Computed values

| Compound | Space group | Case | Functional | Longest distance from Zr to its first shell of neighbours [Å] | Strain normal to the (100) plane [%] |
|---|---|---|---|---|---|
| HfZrSe₂Te₂ | Cm | +1.5% (100) biaxial strain | r²SCAN+D3(BJ) | 2.920 | -0.745 |